Calculated properties

In$_7$Ba$_2$Ge (P$\bar{4}$m2) | r2SCAN | ω$_p$ 3.62 eV | root-mean-square Fermi velocity 8.47 ×10⁵ m/s | ρ$_0$ × λ 35.3 ×10⁻¹⁶ Ω m² | smallest intraband plasma frequency 1.54 eV | ω$_p$,max 4.30 eV | ρλ product along the best axis 25.7 ×10⁻¹⁶ Ω m²
Pt$_2$FeZr (C2/m) | r2SCAN+rVV10 | magnetization M 0.51 Bohr magnetons per atom
TiGaCs$_2$Br$_6$ (Immm) | r2SCAN+U+rVV10 | unsigned quadrupole coupling constant (QCC) of Ga 1.36 MHz | highest NQR transition frequency for Ga 0.680 MHz | electric field gradient V$_{zz}$ at Ti 8.48 ×10²¹ V/m² | titanium electric field gradient (EFG) asymmetry parameter 0.08 | unsigned quadrupole coupling constant (QCC) of Ti 50.6 MHz | highest NQR transition frequency for Ti 10.8 MHz
Rh$_4$HfMg$_3$ (R$\bar{3}$m) | r2SCAN | Re(ε) at 633 nm -6.4 | imaginary permittivity ε″ at 633 nm 16
NiTlRb$_2$F$_6$ (R$\bar{3}$) | r2SCAN+U | E$_{form}$ -2.49 eV per atom
LiSbPo$_2$ (C2/c) | r2SCAN+rVV10 | optical reflectivity R at 450 nm 66 % | optical reflectivity R at 550 nm 70 % | optical reflectivity R at 633 nm 63 % | optical reflectivity R at 650 nm 62 %
Ba6Sc2W3O18 (R-3m) | r2SCAN | barium phonon band centre 106 cm^-1 | scandium phonon band centre 284 cm^-1 | tungsten phonon band centre 193 cm^-1 | oxygen phonon band centre 408 cm^-1
La$_2$RbCsO$_4$ (P$\bar{6}$m2), -3% [1$\bar{1}$00] uniaxial strain, lateral dimensions fixed | WC | calculated minimum direct band gap 2.999 eV
triclinic In$_2$GaAlSb$_3$As (P1), (001) biaxial strain, ε = +2% | PBEsol | lowest optical phonon frequency at Γ (imaginary shown as negative) 47.29 cm^-1
NiYCsCl$_6$ (P312) | r2SCAN+U+rVV10 | energy above the ground-state hull 62 meV atom⁻¹ | mass per unit volume 2.85 g/cm^3
(010)-oriented IrZr$_2$P surface (P2$_1$/m), 7.6 Å thick | r2SCAN+rVV10 | calculated VBM–CBM gap 0.00 eV
(110)-oriented Ba$_5$Nb$_2$O$_{11}$ surface (C2/c), top layer a half-occupied layer of Ba$_4$O$_2$, then O, from the bulk band edges | r2SCAN | surface electron affinity χ 0.68 eV